Ag5BiF8 in I-4 by DFT-r2SCAN → highest LO frequency of the IR-active modes 342 cm⁻¹